HSE06 + SOC run on interface of SiGe (Ge fraction 0.28125) with Ge on a (001) Ge substrate finished: conduction band lineup (Ge measured from Si0.71875Ge0.28125) = 0.546 eV, valence band lineup (Si0.71875Ge0.28125 measured from Ge) = -0.386 eV, calculated bandgap of Si0.71875Ge0.28125 = 0.556 eV, calculated bandgap of Ge = 0.716 eV
r2SCAN + SOC run on C3H10CdCl2O2S (space group Pna21) finished: valence-band spin splitting Δ_v = 1 meV, energy separation of the spin-split conduction bands = 0.00 meV
r²SCAN run on Ir2ZnSn (space group I4/mmm) finished: per-atom electron population of the occupied Ir(5d) states = 8.3, band center ε_5d − E_F of occupied Ir states = -2.78 eV, per-atom electron population of the occupied Zn(3d) states = 10, band center ε_3d − E_F of occupied Zn states = -7.51 eV, per-atom electron population of the occupied Sn(5s) states = 1.3, band center ε_5s − E_F of occupied Sn states = -9.18 eV
r2SCAN + SOC run on C5H4NI (space group Fdd2) finished: valence-band spin splitting Δ_v = 1 meV, energy separation of the spin-split conduction bands = 1 meV
r²SCAN run on La5Sn2Ge2 (space group Cmce) finished: Fermi-level DOS projected onto La 5d orbitals (per eV per La atom) = 0.45, Fermi-level DOS projected onto La 4f orbitals (per eV per La atom) = 0.035, Fermi-level DOS projected onto Sn 5s orbitals (per eV per Sn atom) = 0.006, Fermi-level DOS projected onto Sn 5p orbitals (per eV per Sn atom) = 0.11, Fermi-level DOS projected onto Ge 4s orbitals (per eV per Ge atom) = 0.012, Fermi-level DOS projected onto Ge 4p orbitals (per eV per Ge atom) = 0.11
r²SCAN run on YAgS2 (space group I41md) finished: energy above hull (E_hull) = 21 meV/atom, energy of cohesion = 4.77 eV atom⁻¹, mass density = 4.93 g cm⁻³
MACE-MPA-0+D3(BJ) (machine-learned potential) run on Sr2CdI6 (space group P-31m), at 4.5 GPa (remark: without LO-TO splitting) finished: maximum zone-center phonon frequency (no LO-TO splitting) = 165 1/cm
r2SCAN+rVV10 run on rhombohedral Sr3V2O8(01-12) on top of orthorhombic GdGaO3(001) finished: interface separation energy = 1.66 J m⁻², shortest distance across the interface = 2.29 Å, potential step due to the interface dipole = -1.09 eV
r²SCAN run on Rb8Co3O8 (space group C2/m) finished: V/N = 23 Å^3/atom
r2SCAN+rVV10 run on Cs8O3Br2 (space group C2/m) finished: calculated electronic band gap = 1.3 eV
LDA run on K2CuPbN6O12 (space group Fmmm) finished: N(E) within ~0.4 eV of E_F = 0.222 states/eV per atom, largest single-site spin moment (m_max) = 0.000 μ_B
r2SCAN + SOC run on Ba5Sb4 (space group Cmce) finished: valence-band spin splitting Δ_v = 0.00 meV, linear spin-splitting coefficient for holes = 0.00 eV Å, energy separation of the spin-split conduction bands = 0.00 meV, coefficient α of the linear-in-k spin splitting in the conduction band = 0.00 eV Å